Simulation summary

interstitially incorporated Cu at the SiO2/Si(110) boundary, graded interface structure, at a coverage of 1.59 × 10¹⁴ atoms cm⁻² by r2SCAN (remark: another sort of site lies lower; a nearly equal site gives another shift; an idealized interface; this method failed its lab check) => E_seg (from bulk Si) -0.05 eV
C_Si substitutional impurity at the IrSi(001)∥Si(111) interface, at a coverage of 0.65 × 10¹⁴ atoms cm⁻² by r2SCAN (remark: another sort of site lies lower; the contact is strongly strained; an idealized interface; this method failed its lab check) => E_seg (from bulk Si) -0.59 eV, interface segregation energy with respect to a bulk-like site in IrSi -3.24 eV
Ge on (001)-oriented Si0.25Ge0.75 with Pb occupying Ge or Si lattice sites at the interface, at a coverage of 1.59 × 10¹⁴ atoms cm⁻² by r2SCAN (remark: the alloy is an ordered stand-in) => interface segregation energy with respect to a bulk-like site in Si0.25Ge0.75 -0.03 eV, E_seg (from bulk Ge) -0.01 eV, energy of transfer from bulk Si0.25Ge0.75 to bulk germanium -0.02 eV, band offset shift (Ge − Si0.25Ge0.75) 0.00 eV
F as an interstitial at the interface of NiSi(101) on Si(111), 1.95×10¹⁴ per cm² by r2SCAN (remark: another sort of site lies lower; a lone dopant may differ; an idealized interface; this method failed its lab check) => E_seg (from bulk Si) -1.86 eV, interface segregation energy with respect to a bulk-like site in NiSi -3.43 eV, transfer energy from bulk Si to bulk NiSi 1.57 eV, ΔSBH for electrons (doped − undoped) 0.27 eV